DFT results

Task: estimate the DFT-HSE06 result for YP5O14 (C2/c).
Answer: theoretical band gap 7.5 eV

Task: estimate the HSE06+D3(BJ) result for Cd2Al2S2Se3 (P-3m1).
Answer: theoretical band gap 1.6 eV

Q: What does DFT-r2SCAN give for Ti4CN3 (R-3m)?
A: The theoretical band gap is 0.0 eV.

Task: estimate the DFT-HSE06 result for HgGaSbTe (R3m).
Answer: theoretical band gap 0.2 eV

Q: What does r²SCAN+D3(BJ) give for a sheet of Na2H6PtO6 (P-3) (1 layer)?
A: The theoretical band gap is 3.6 eV.

Task: estimate the DFT-HSE06 result for Pd5Au6Sn (Immm).
Answer: theoretical band gap 0.0 eV

Q: What does DFT-HSE06 give for a (110)-oriented chalcopyrite ZnSnN2 surface (5.0 Å thick layer)?
A: The theoretical band gap is 1.5 eV.

Task: estimate the DFT-HSE06 result for Li2SnGeO4 (Cm).
Answer: theoretical band gap 3.9 eV

Task: estimate the r²SCAN+rVV10 result for Cs4CuO2 (C2/m).
Answer: theoretical band gap 0.0 eV

Q: What does DFT-r2SCAN give for Sc6NiSe2 (P-62m)?
A: The theoretical band gap is 0.0 eV.

Task: estimate the DFT-r2SCAN result for Fe2MoAl (Fm-3m) (spin-unpolarized).
Answer: theoretical band gap 0.0 eV

Q: What does DFT-HSE06 give for a (110)-oriented LaYAl2 surface (P4/mmm) (10.3 Å thick layer)?
A: The theoretical band gap is 0.0 eV.

Task: estimate the r²SCAN+rVV10 result for C12H8Cl2N2O4S (P-1).
Answer: theoretical band gap 2.3 eV

Q: What does HSEsol give for Ba3GaAs3 (Pnma)?
A: The theoretical band gap is 1.2 eV.

Q: What does v2-sregTM give for a (100)-oriented LaIrAuGa2 surface (P4/nmm) (6.4 Å thick layer)?
A: The theoretical band gap is 0.0 eV.

Task: estimate the DD-PBE0 result for K2CO3 (P63/mcm).
Answer: theoretical band gap 8.4 eV